r²SCAN+rVV10 predicts that trigonal Er2O2Se(0001) grown on tetragonal PdSe(100) has a work of interfacial separation of 0.75 J/m2, a smallest cross-interface atomic separation of 2.09 Å and an interface dipole potential of -1.09 eV. DFT (r2SCAN) predicts that tetragonal IrRuW2 (space group #139) (on the lattice of W2IrCo) has a density of electronic states g(E) within roughly 0.2 eV on either side of the Fermi level of 0.671 states/eV per atom and a mean magnitude of the group velocity on the Fermi surface of 6.860 10⁵ m/s. HSE06 + spin-orbit coupling gives hexagonal GaSnSr (space group #194) an intrinsic Seebeck coefficient at 300 K of -5 uV/K, an intrinsic Seebeck coefficient at 600 K of -15 uV/K and an intrinsic Seebeck coefficient at 900 K of -27 uV/K. r²SCAN+rVV10 predicts that triclinic C6H22N4O16P4Zn4 (space group #2) has a 44 component of the elastic stiffness tensor in Voigt notation of 24.7 GPa, a 55 component of the elastic stiffness tensor in Voigt notation of 22.3 GPa, a 66 component of the elastic stiffness tensor in Voigt notation of 23.5 GPa, a 14 component of the elastic stiffness tensor in Voigt notation of 5.9 GPa, a 15 component of the elastic stiffness tensor in Voigt notation of 6.1 GPa and a 16 component of the elastic stiffness tensor in Voigt notation of 1.6 GPa. HSE06 + spin-orbit coupling predicts that CuAu-ordered CuInTe2 (space group P-4m2) has an undoped thermopower at 300 K with ∇T along a of -615 uV/K, an undoped thermopower at 600 K with ∇T along a of -326 uV/K, an undoped thermopower at 900 K with ∇T along a of -228 uV/K, a Seebeck tensor component Scc at 300 K without doping of -600 uV/K, a Seebeck tensor component Scc at 600 K without doping of -294 uV/K and a Seebeck tensor component Scc at 900 K without doping of -197 uV/K. hybrid DFT (HSE06) gives tetragonal ordered Cs0.5Na0.5Br (space group #129) a theoretical VBM–CBM gap of 5.33 eV. DFT (r2SCAN) predicts that tetragonal GeMgO4Zn (space group #91) (at 300 K) has a Λ_median of heat-carrying phonons of 120 nm, a median group speed of heat-conducting phonon modes of 4.0 km s⁻¹ and a median τph (heat carriers) of 26 ps. r²SCAN+rVV10 and r²SCAN gives chalcopyrite Sb2SiZn a hole–LO-phonon Fröhlich coupling αh of 0.034, an Eb (hole polaron) of 0.93 meV and an average LO phonon energy of 27 meV. DFT (r2SCAN) predicts that cubic GaPtSn (space group #216) has a mean Bader effective charge QB of Pt of -1.36 e, a mean Bader effective charge QB of Ga of 0.57 e and a mean Bader effective charge QB of Sn of 0.78 e. DFT (r2SCAN) predicts that rhombohedral titanium sesquisulfide (Ti2S3) (space group #167) has a bulk modulus of 102 GPa. DFT (PBEsol) predicts that trigonal AsGa2InN2 (space group #156) (at 10 GPa) has a lowest Γ-point phonon frequency excluding acoustic modes (imaginary reported as negative) of 46.75 1/cm. r²SCAN+rVV10 with HSE06 band edges predicts that a S-on-F antisite (S_F) in tetragonal BiFS2Sr (space group #129) (remark: By its imaginary polar vibration the perfect crystal would distort at 0 K, and these numbers are for the undistorted form) has an E(3+/2+) - E_VBM of 0.63 eV, an E_CBM - E(3+/2+) of 0.59 eV, an E(2+/+) - E_VBM of 1.11 eV and an E(+/−) - E_VBM of 1.13 eV. r²SCAN+rVV10 predicts that triclinic ClIPdSe (space group #2) has a Pd 4d electron count per atom (filled states) of 8.9, an occupied Pd 4d band center relative to the valence band maximum of -2.58 eV, a Se 4p electron count per atom (filled states) of 4.0, an occupied Se 4p band center relative to the valence band maximum of -4.06 eV, an I 5p electron count per atom (filled states) of 5.0 and an occupied I 5p band center relative to the valence band maximum of -2.07 eV. DFT (r2SCAN) gives tetragonal Ag2CaS4Sb (space group #119) an Ag 4d electron count per atom (filled states) of 9.8, a DOS-weighted average of E − EF over occupied Ag 4d states of -3.45 eV, a Sb 5s electron count per atom (filled states) of 1.8, a DOS-weighted average of E − EF over occupied Sb 5s states of -8.80 eV, a Sb 5p electron count per atom (filled states) of 2.3 and a S 3p electron count per atom (filled states) of 4.9. evGW0@PBEsol gives trigonal InN3Sc2 (space group #164) (at 8 GPa) a theoretical VBM–CBM gap of 2.25 eV. DFT (r2SCAN) gives rhombohedral HfZn17Zr (space group #160) a shortest Zn–Zn distance of 2.45 Å, a first-neighbor distance r(Hf–Zn) of 2.96 Å and a first-neighbor distance r(Zr–Zn) of 2.98 Å. DFT (r2SCAN) predicts that rhombohedral GeSc2Se (space group #166) has a λep of 0.13, a percentage of the electron-phonon coupling constant λ from the three lowest branches of 20 %, a superconducting critical temperature Tc of 0.00 K, a Tc^aniso of 0.00 K, an electronic specific heat coefficient γ including electron-phonon enhancement of 1.6 mJ/(K² mol of formula units) and a spin-summed density of states at the Fermi energy of 0.15 per eV per atom. As measured, unstrained ZnS (zincblende, F-43m) has an electronic permittivity of 5.07 and a refractive index of 2.37 (average index). DFT (r2SCAN) gives 4H-ZnS (space group P63mc) (+2% uniaxial strain along [11-20]) a lowest Γ-point phonon frequency excluding acoustic modes (imaginary reported as negative) of 56.39 1/cm, an ε∞ (isotropic average) of 5.412 and a n∞ (orientational average) of 2.326. MS0 gives tetragonal AsCa2La4NSn2 (space group #139) a density of electronic states g(E) within roughly 0.2 eV on either side of the Fermi level of 0.559 states/eV per atom. hybrid DFT (HSE06) predicts that tetragonal CuGaGeTe4 (space group #82) has a theoretical VBM–CBM gap of 0.79 eV. DFT (r2SCAN) predicts that cubic AlPtScZn (space group #216) has a total DOS at the Fermi energy calculated with SOC of 0.41 per eV per atom and a cohesion energy calculated with SO coupling of 4.40 eV per atom. r²SCAN+rVV10 gives rhombohedral I3RhTe6 (space group #167) a first-neighbor distance r(Rh–Te) of 2.69 Å and a first-neighbor distance r(Te–I) of 3.09 Å. r²SCAN and r²SCAN+rVV10 gives SrAg2SnSe2S2 (space group C2) an optical dielectric constant of 6.98, a lattice contribution to the permittivity ε_latt of 7.62, a refractive index n of 2.64, a refractive index anisotropy (Δn) of 0.350, an electronic zero-frequency reflectivity R(0) of 0.203 and an electronic polarizability of 31.7 Å³ per formula unit. DFT (r2SCAN) gives tetragonal strontium magnesium molybdate a mean Bader effective charge QB of Sr of 1.64 e, a mean Bader effective charge QB of Mg of 1.76 e, a mean Bader effective charge QB of Mo of 2.87 e and a mean Bader effective charge QB of O of -1.32 e. hybrid DFT (HSE06) predicts that cubic F3FrMg (space group #221) has a theoretical VBM–CBM gap of 7.78 eV. DFT (r2SCAN) predicts that tetragonal CoGaMn (space group #107) has a crystal elongation from the Wulff construction of 1, a flatness of the Wulff polyhedron of 1.049, an area fraction of the dominant facet family in the Wulff shape of 39 %, a weighted surface energy γ̄ (Wulff shape) of 1.67 J/m2, a 5 nm particle formation energy of -0.083 eV per atom and a Wulff shape sphericity Ψ of 0.92. r²SCAN+U+rVV10 gives monoclinic Br4Cl2K2Mn (space group #12) a K 3p electron count per atom (filled states) of 6.0, an occupied K 3p band center relative to the valence band maximum of -12.15 eV, a Mn 3d electron count per atom (filled states) of 5.1, an occupied Mn 3d band center relative to the valence band maximum of -4.14 eV, a Br 4p electron count per atom (filled states) of 5.4 and an occupied Br 4p band center relative to the valence band maximum of -1.65 eV. r²SCAN + spin-orbit coupling predicts that cubic Ba2MgO6Se (space group #225) has a ratio of electrical conductivity to relaxation time at 900 K without doping of 0.0012 ×10¹⁸ per Ω m s. DFT (r2SCAN) gives Pd4Pt4Cu (space group I4/mmm) an average Bader volume of Pd of 14.3 Å3, an average Bader volume of Pt of 16.3 Å3 and an average Bader volume of Cu of 10.2 Å3. r²SCAN+rVV10 with HSE06 band edges predicts that orthorhombic SrCO3(001) grown on orthorhombic ScAlN2(100) [wurtzite (11-20)] has a VBM of the film relative to the substrate of -3.32 eV and a CBM of the film relative to the substrate of -1.12 eV. hybrid DFT (HSE06) gives monoclinic Cl8K2MoTl (space group #10) a magnitude of the largest Mo magnetic moment within atomic spheres of 2.05 Bohr magnetons. DFT (r2SCAN) gives the (130) face of orthorhombic AgS2Y4 (space group #63) a workfunction of 3.11 eV.